Computed values

Crystal  Space group  Functional  Remark  Result
Bi2Sn2S5  No. 62  rev-vdW-DF2  -  net magnetic moment 0.00 μB/formula unit
Cs2HgGeTe4  No. 121  r2SCAN+rVV10  -  total magnetic moment per formula unit 0.00 μB
Sr(NO3)2 (strontium nitrate)  No. 205  DFT (r2SCAN)  -  net magnetic moment 0.00 μB per formula unit
Li2Mn(CO3)2(O2)  P-1  r2SCAN+U  -  net magnetic moment 0.00 μB/formula unit
AgZnF3  No. 221  hybrid DFT (HSE06)  -  total magnetic moment 0.00 μB/formula unit
FeSi23O48  No. 5  DFT (r2SCAN)  the magnetic order is undecided  total spin moment per formula unit 4.00 μB
cubic rubidium hexafluorosilicate  -  DFT (PBE)  -  net magnetic moment 0.00 μB per formula unit
Cu7GaAl6O14  No. 176  DFT (r2SCAN)  -  total spin moment 0.00 μB/formula unit
half-Heusler TaCoSn  -  DFT (PBEsol)  -  net moment 0.00 μB/formula unit
CoSi (cobalt monosilicide)  No. 59  MVS  another spin order may be lower  total magnetic moment 0.64 μB per formula unit
TiSeCl  Pnma  r2SCAN+D4  -  total spin moment per formula unit 0.00 μB
MgCdCr4Se8  No. 216  B3LYP  -  total spin moment 12.00 μB per formula unit